Computed values

compound & symmetry & system & functional & remark & result \\
\hline
tetragonal In₈IrSc₂ & P4/mmm, no. 123 & - & the RPA on formation and cohesion (on r²SCAN's orbitals) & from fcc In & compound formation energy from RPA total energies -0.33 eV per atom \\
monoclinic Bi₃S₆Tb & P2₁/m, no. 11 & - & r²SCAN+rVV10 & - & crystallographic density Dx 6.48 g/cc; E_compound − E_competing phases 17 meV per atom \\
orthorhombic Ga₃InN₄ & Pmm2, no. 25 & - & DFT-PBEsol & - & wavenumber of the lowest-lying optical phonon at the Brillouin zone centre (negative if imaginary) 110.0 1/cm \\
monoclinic F₆PbTe & P2₁/c, no. 14 & - & r²SCAN shifted to the HSE06 gap & - & absorption threshold for vertical transitions at α = 1 μm⁻¹ 6.17 eV; calculated E_onset − Eg 0.12 eV; absorption threshold for vertical transitions at α = 10 μm⁻¹ 6.46 eV; direct absorption coefficient at 589 nm 0.00 per μm; η_max of an ideal 0.5 μm thick solar cell (direct transitions only) 0.0 % \\
tetragonal Ba₄S₅Sn & I4, no. 79 & - & hybrid DFT (HSE06) & - & calculated min. direct gap 2.94 eV; calculated energy gap including spin-orbit interaction 2.53 eV; calculated Eg^dir (with SOC) 2.94 eV \\
monoclinic ClInO₃Te & P2₁/c, no. 14 & electron transport & HSE06 + SOC & - & peak τ-scaled power factor σS²/τ at 300 K under the constraint abs(S) ≥ 100 μV K⁻¹ 9.0 ×10¹⁰ W/(m K² s) \\
tetragonal CdMgS₄Zn₂ & I-42m, no. 121 & - & DFT-PBEsol & - & reciprocal of the direction-averaged inverse hole effective mass 0.427 m_0; Hill-averaged shear modulus GH 24.24 GPa; Young's modulus (Voigt–Reuss–Hill average) 65.01 GPa; c11 85.12 GPa; c12 58.18 GPa \\
K2SiN2 & Ibam & - & DFT (r2SCAN) & - & cell volume per atom 16.5 Å3/atom \\
orthorhombic Au₄Ba₃Ge₄ & Immm, no. 71 & - & DFT (r2SCAN) & - & Ba 5p orbital occupancy per atom 6.0; mean energy of the filled barium 5p states measured from the Fermi level -13.54 eV; Au 5d orbital occupancy per atom 9.7; mean energy of the filled gold 5d states measured from the Fermi level -4.74 eV; Ge 4s orbital occupancy per atom 1.7; mean energy of the filled germanium 4s states measured from the Fermi level -8.32 eV \\
hexagonal LiO₂Ta & P6₃/mmc, no. 194 & Li vacancy defect & hybrid DFT (HSE06) & - & ε(0/1−) − Ev 0.05 eV; Ec − ε(0/1−) 2.64 eV \\
F-43m CdS(110) on Fm-3m KBr(110) & - & - & r²SCAN+rVV10 & - & work per unit area to separate the interface into two free surfaces 0.316 J/m²; d_min (film–substrate) 2.78 Å; interface dipole barrier 1.37 eV \\
Ca5AuGa2 & I4/mcm & - & DFT (r2SCAN) & - & ρλ along the worst axis 29.6 ×10⁻¹⁶ Ω m² \\
rhombohedral C₄NbZr₃ (01-18) & R-3m, no. 166 & - & DFT (r2SCAN) & - & surface energy per unit area 1.58 J/m² \\
tetragonal Ba₄SnTe₅ & I4/mmm, no. 139 & - & r²SCAN + SOC & - & VB spin splitting 0.00 meV; VB spin-splitting coefficient α 0.00 eV Å; conduction-band spin splitting 0.00 meV; conduction band spin splitting parameter αc 0.00 eV Å \\
orthorhombic BaFe₃O₁₂P₃ & Imma, no. 74 & - & r²SCAN+U & - & total magnetic moment per atom 0.16 μB per atom \\
Sc4ZnN3 & P63/mmc & Fe substituting for Zn, 25% Fe & DFT-PBEsol & - & N(E) within ~0.4 eV of EF 0.430 states/eV per atom; maximum site-projected spin moment 2.309 μ_B \\
glassy Zr₀.₄₅Ti₀.₂₇Ta₀.₂₁Lu₀.₀₇Ox & - & - & r²SCAN+rVV10 & a learned potential made the glass; this method failed its lab check; its conductivities tend to be low & Allen-Feldman thermal conductivity at 300 K 0.953 W/(m·K); thermal diffusivity (300 K) 0.379 mm²/s \\
orthorhombic B₂RuTb & Pnma, no. 62 & - & DFT (r2SCAN) & - & Bader partial charge averaged over Tb sites 1.54 e; Bader partial charge averaged over Ru sites -0.37 e; Bader partial charge averaged over B sites -0.59 e \\
orthorhombic Al₄BaCaPd₂ & Amm2, no. 38 & - & DFT (r2SCAN) & - & Pd–Al nearest-neighbor distance 2.53 Å; Ca–Pd nearest-neighbor distance 3.04 Å; Ba–Pd nearest-neighbor distance 3.06 Å \\
tetragonal Ba₂Cl₁₇PZr₆ & I4/m, no. 87 & - & r²SCAN+rVV10 shifted to the HSE06 gap & - & calculated E_onset − Eg 0.04 eV; absorption threshold for vertical transitions at α = 10 μm⁻¹ 0.88 eV; direct absorption coefficient at 589 nm 0.00 per μm; η_max of an ideal 0.5 μm thick solar cell (direct transitions only) 16.5 % \\
monoclinic B₂CaO₁₃S₃ & P2₁/m, no. 11 & electron transport & r²SCAN + SOC & - & maximum PF/τ at 300 K 3.2 ×10¹⁰ W/(m K² s); maximum PF/τ at 600 K 7.0 ×10¹⁰ W/(m K² s) \\
trigonal C₆FeN₆Sn₂ & P-3, no. 147 & - & hybrid DFT (HSE06) & - & calculated E_gap 4.75 eV \\
orthorhombic O₆SnTl₂Zn & Ibca, no. 73 & - & DFT (r2SCAN) & - & total magnetic moment per atom 0.00 μB per atom \\
Ag2AuSnSe4 & I-42m & - & r²SCAN+rVV10 & - & unscreened Drude plasma frequency ħω_p 2.65 eV; lowest bulk plasmon energy 13.76 eV; αs (opaque sample) 70 %; VLT (10 nm film) 67 %; spectral width of the hyperbolic regime 0.00 eV; avg. Im ε_inter for λ from 800 to 2500 nm 7.1 \\